Computed values

We ran r2SCAN on cubic RbNa2P (space group Fm-3m, no. 225) and found that its unit cell volume (Z = 4) is 393.0 Å³.